Calculated properties

1. Rb₂SiSeS₂ [C2/m]: r2SCAN+rVV10 cell volume (Z = 4) 723.1 Å³, volume per atom 30.13 Å³